Simulation summary

According to r²SCAN, ThAu2Ge2 [I4/mmm] has a mean interband contribution to Im ε between 800 and 2500 nm of 34.7, a ⟨σ_abs⟩/V over the 700–1350 nm band for a small sphere in H₂O of 4.8 μm² per μm³ and a ⟨σ_abs⟩/V over the 400–700 nm band for a small sphere in H₂O of 13.4 μm² per μm³.

According to r²SCAN, Ga3Nb5 [I4/mcm, no. 140] has a mean interband contribution to Im ε between 800 and 2500 nm of 39.7, a ⟨σ_abs⟩/V over the 700–1350 nm band for a small sphere in H₂O of 4.4 μm² per μm³ and a ⟨σ_abs⟩/V over the 400–700 nm band for a small sphere in H₂O of 11.5 μm² per μm³.